Calculated properties

crystal & space group & lab value & method & remark & result \\
\hline
Tl$_{4}$CaBr$_{6}$ & R$\bar{3}$c & - & r²SCAN+rVV10 & - & energy above hull (E$_{hull}$) 22 meV atom⁻¹; E$_{coh}$ 3.18 eV/atom; ρ 6.01 g/cm3; formation energy with SOC -1.244 eV/atom \\
Cs3Bi3PaSe8 & R-3m & - & r²SCAN+rVV10 & - & energy above hull (E$_{hull}$) 21 meV atom⁻¹; E$_{coh}$ 3.64 eV/atom; ρ 5.91 g/cm3; formation energy with SOC -1.013 eV/atom \\
TaRuAs & F$\bar{4}$3m & - & r2SCAN & - & energy above hull (E$_{hull}$) 0.0 meV atom⁻¹; E$_{coh}$ 6.23 eV/atom; ρ 11.35 g/cm3; formation energy with SOC -0.520 eV/atom \\
Li$_{2}$MnUSe$_{4}$ & P2/m & - & r2SCAN & - & energy above hull (E$_{hull}$) 17 meV atom⁻¹; E$_{coh}$ 4.11 eV/atom; ρ 5.87 g/cm3 \\
Cs3HoY2S6 & C2/m & - & r²SCAN+rVV10 & 4f levels left out & energy above hull (E$_{hull}$) 3 meV atom⁻¹; ρ 4.53 g/cm3 \\
Mn$_{3}$Sc$_{3}$Se$_{8}$ & R$\bar{3}$m & - & r2SCAN & - & energy above hull (E$_{hull}$) 24 meV atom⁻¹; E$_{coh}$ 4.44 eV/atom; ρ 4.60 g/cm3 \\
C$_{6}$H$_{2}$Cl$_{4}$InN$_{2}$S$_{4}$ & Cmcm & - & r²SCAN+rVV10 & - & energy above hull (E$_{hull}$) 249 meV atom⁻¹; E$_{coh}$ 4.44 eV/atom; ρ 2.53 g/cm3 \\
KF·4H2O & P21/c & density = 1.45 g/cm³ & r²SCAN+rVV10 & - & energy above hull (E$_{hull}$) 0.0 meV atom⁻¹; E$_{coh}$ 3.62 eV/atom; ρ 1.51 g/cm3 \\
Cs$_{2}$ReO$_{3}$Cl$_{3}$ & Pnma & - & r²SCAN+rVV10 & - & energy above hull (E$_{hull}$) 0.0 meV atom⁻¹; E$_{coh}$ 4.36 eV/atom; ρ 4.47 g/cm3; formation energy with SOC -1.905 eV/atom \\
Li$_{2}$SrThCl$_{8}$ & P2/m & - & r²SCAN+rVV10 & - & energy above hull (E$_{hull}$) 95 meV atom⁻¹; E$_{coh}$ 4.26 eV/atom; ρ 3.16 g/cm3; formation energy with SOC -2.425 eV/atom \\
MgNi2Cl6 & C2/m & - & r²SCAN+U+rVV10 & - & energy above hull (E$_{hull}$) 6 meV atom⁻¹; ρ 3.17 g/cm3 \\
HgOsBr$_{6}$ & C2/c & - & r²SCAN+rVV10 & - & energy above hull (E$_{hull}$) 26 meV atom⁻¹; E$_{coh}$ 2.59 eV/atom; ρ 5.94 g/cm3; formation energy with SOC -0.314 eV/atom \\
K$_{2}$Bi$_{2}$PaS$_{6}$ & C2/m & - & r²SCAN+rVV10 & - & energy above hull (E$_{hull}$) 36 meV atom⁻¹; E$_{coh}$ 4.14 eV/atom; ρ 4.78 g/cm3; formation energy with SOC -1.138 eV/atom \\
NiTaO$_{4}$ & I4$_{1}$md & - & r²SCAN+U & - & energy above hull (E$_{hull}$) 90 meV atom⁻¹; ρ 7.83 g/cm3; formation energy with SOC -2.212 eV/atom \\
TlDyS2 & R-3m & - & r²SCAN+rVV10 & 4f levels left out & energy above hull (E$_{hull}$) 0.0 meV atom⁻¹; ρ 6.98 g/cm3; formation energy with SOC -1.702 eV/atom \\
Ra2CuSi2O7 & P-421m & - & r2SCAN & - & energy above hull (E$_{hull}$) 28 meV atom⁻¹; E$_{coh}$ 5.75 eV/atom; ρ 5.90 g/cm3; formation energy with SOC -2.742 eV/atom \\